Computed values

| crystal | symmetry | functional | bulk modulus [GPa] |
|---|---|---|---|
| Ti₂Si | Pnma | r2SCAN | 142 |
| GaAlTe₃ | Cc | r2SCAN+rVV10 | 31 |
| Hf₇N | P6₃/mmc | PBEsol | 130 |
| TiTa3Cr8 | R3m | r2SCAN | 248 |
| ordered W₀.₅Mo₀.₅Pt | Pmmm | PET-OMAD-S (machine-learned potential) | 295 |
| Ca₃Sc₂TaN₆ | C2/m | r2SCAN | 169 |
| KLaSi(CN2)4 | P21212 | r2SCAN | 45 |
| Li₂TaIr₄Al | P4/mmm | PBEsol | 222 |
| Na₂PdCl₄ | P4/ncc | r2SCAN | 19 |
| ordered ScMg₀.₅Zn₀.₅Rh₂ | R3̄m | r2SCAN | 153 |
| LaCuS₂ | P3m1 | r2SCAN | 67 |
| Pd₂Pt₂Cu | Immm | r2SCAN | 213 |